{"compound": "Ca₉In₃O₂", "space_group": "C2/m", "method": "r2SCAN", "mean Bader charge (Ca) [e]": 1.28, "mean Bader charge (In) [e]": -2.60, "mean Bader charge (O) [e]": -1.58}
{"compound": "Pm3̄m ScAl₃(100)/Pnnm CaCl₂(010) junction", "method": "r²SCAN+rVV10", "remark": "this method failed a lab check: work of separation", "work of separation [J/m²]": 0.70}
{"compound": "bilayer MoCu₂Se₄", "method": "r²SCAN+rVV10", "remark": "this method failed a lab check: work of separation", "work of separation [J/m²]": 0.32}
{"compound": "Ca₇RhN₆", "space_group": "Ibam", "method": "r2SCAN", "elastic constant (C11) [GPa]": 188, "elastic constant (C12) [GPa]": 51.8, "elastic constant (C13) [GPa]": 44.7, "elastic constant (C22) [GPa]": 197, "elastic constant (C23) [GPa]": 51.4, "elastic constant (C33) [GPa]": 134}
{"compound": "Sc3Ti5N8", "space_group": "R-3m", "system": "(0001) surface, ending in Sc3Ti over 4 N", "method": "r2SCAN", "work function [eV]": 4.5}
{"compound": "CrV₂Te₄", "space_group": "C2/m", "method": "r2SCAN", "net moment [μB/atom]": 1.1}
{"compound": "Zr₅Al₁₁", "space_group": "P4mm", "method": "r2SCAN", "interband ε2 (0.5 eV)": 48, "interband ε2 (0.75 eV)": 41, "interband ε2 (1 eV)": 37, "interband ε2 (1.25 eV)": 28, "interband ε2 (1.5 eV)": 26, "interband ε2 (2 eV)": 27}
{"compound": "ordered In₀.₅Ga₀.₅P", "space_group": "P3m1", "system": "under uniaxial strain of -1.5% in the [11̄00] direction", "method": "r2SCAN", "mean transverse strain [%]": 0.365}